r2SCAN+rVV10 predicts that SrPb2O2Cl2 (C2/m) has a volume of the conventional unit cell (14 atoms) of 333.5 Å³ and a volume per atom of 23.82 Å³. r2SCAN meta-GGA gives rock-salt InSe (Fm-3m) a unit cell volume of 201.2 Å³, a number of formula units Z of 4 and a volume per atom of 25.14 Å³. DFT (PBEsol) predicts that SiSn (P3m1) has a unit-cell volume of 161.4 Å³ and a number of atoms in the cell of 6. r2SCAN meta-GGA predicts that Sm2O3 (P6_322) has a unit cell volume of 167.4 Å³ and a number of atoms in the cell of 10. rVV10 gives C16H8F2N2S2 (P2_1/c) a unit cell volume of 669.0 Å³, a number of atoms in the cell of 60 and a volume per atom of 11.15 Å³. PET-OMAD-S (machine-learned potential) predicts that Cd3STe2 (Imm2) has a cell volume V of 368.9 Å³ and a number of formula units Z of 2. r2SCAN meta-GGA predicts that GeSiO4 (P6_3mc) has a unit cell volume of 225.0 Å³ and a number of formula units Z of 2. r2SCAN meta-GGA predicts that SrAg2S2 (P-3m1) has a unit cell volume of 111.5 Å³ and a number of atoms in the cell of 5. HSEsol predicts that GaTaO4 (Pbcn) has a unit cell volume (24 atoms) of 247.7 Å³. PET-OMAD-S+D3(BJ) (machine-learned potential) gives ordered Si0.25Ge0.75O2 (C2/m) a volume of the conventional unit cell of 213.4 Å³, a number of atoms in the cell of 24 and a volume per atom of 8.891 Å³. DFT (PBEsol) gives Cs2AgNbSe4 (Fddd) a unit-cell volume of 2176 Å³ and a number of atoms in the cell of 64. DFT (PBEsol) predicts that CsAgBr2 (P4/mmm) has a unit cell volume (4 atoms) of 140.1 Å³.